Calculated properties

According to DFT-r2SCAN, Ca2MgSbO6 [P21/c] has a resistivity times mean free path along worst axis of 106 ×10⁻¹⁶ Ω m² and a spin polarisation of current of -100 %.
At the DFT-r2SCAN level, YNi2In4 [Pnma] shows a resistivity times mean free path along worst axis of 43.7 ×10⁻¹⁶ Ω m².
According to DFT-r2SCAN, Sr2PtSi3 [P6/mmm] has a resistivity times mean free path along worst axis of 32.0 ×10⁻¹⁶ Ω m².
At the DFT-r2SCAN level, Au2SiSb [R-3m] shows a resistivity times mean free path along worst axis of 10.2 ×10⁻¹⁶ Ω m².